{"compound": "tetragonal BaMg2Tl2 intermetallic", "space_group": "#139", "method": "DFT (r2SCAN)", "N(EF) including spin-orbit coupling [per eV per atom]": 0.49}